Task: estimate the r2SCAN+rVV10 result for WSi₂(101) on top of Pb₂OClF(001), fit 4 (remark: this method failed a lab check: work of separation).
Answer: work of separation per unit area 0.660 J/m^2

Q: What does r2SCAN+rVV10 give for VRh₃(100) on top of trigonal Si₃N₄(101̄0) (remark: this method failed a lab check: work of separation)?
A: The work of separation per unit area is 3.75 J/m^2.

Q: What does r2SCAN+rVV10 give for β-MoTe₂(001) on top of Pd₂Si(101̄0)?
A: The work of separation per unit area is 1.41 J/m^2, the shortest nearest-neighbor distance across the interface is 2.64 angstrom and the ΔΦ (MoTe₂ relative to Pd₂Si) is -0.06 eV.

Q: What does r2SCAN+rVV10 give for Ti₃AlC₂(0001) on top of rhombohedral LaAlO₃(0001) (remark: this method failed a lab check: work of separation)?
A: The work of separation per unit area is 1.91 J/m^2.

Task: estimate the r2SCAN+rVV10 result for KH(100) on top of CaF₂(111).
Answer: work of separation per unit area 0.216 J/m^2, shortest nearest-neighbor distance across the interface 2.73 angstrom and interface dipole -0.394 eV

Task: estimate the r2SCAN+rVV10 result for ThGe(100) on top of K₂SnCl₆(100) (remark: this method failed a lab check: work of separation).
Answer: work of separation per unit area 0.27 J/m^2

Task: estimate the r2SCAN+rVV10 result for TaAs₂(101̄) on top of TaN(112̄0) [P6̄m2].
Answer: work of separation per unit area 1.96 J/m^2, shortest nearest-neighbor distance across the interface 2.03 angstrom and ΔΦ (TaAs₂ relative to TaN) 0.32 eV

Task: estimate the r2SCAN+rVV10 result for Nb₃Al₂C(110) on top of KTaO₃(110) (remark: this method failed a lab check: work of separation).
Answer: work of separation per unit area 1.79 J/m^2

Task: estimate the r2SCAN+rVV10 result for AlSb(110) on top of Cu₂ZnGeSe₄(101).
Answer: work of separation per unit area 0.88 J/m^2, shortest nearest-neighbor distance across the interface 2.41 angstrom and interface dipole -0.33 eV

Q: What does r2SCAN+rVV10 give for SrHfO₃(010) on top of FeP₂(101)?
A: The work of separation per unit area is 1.65 J/m^2, the shortest nearest-neighbor distance across the interface is 1.72 angstrom and the interface dipole is -1.35 eV.

Q: What does r2SCAN+rVV10 give for Pnma BiCuS2(100) on Fd-3m Ge(111), fit 2?
A: The work of separation per unit area is 1.61 J/m^2, the shortest nearest-neighbor distance across the interface is 2.26 angstrom and the interface dipole is -0.610 eV.

Task: estimate the r2SCAN+rVV10 result for Li₂S(110) on top of ZnGeAs₂(110).
Answer: work of separation per unit area 1.04 J/m^2, shortest nearest-neighbor distance across the interface 2.43 angstrom and interface dipole -1.40 eV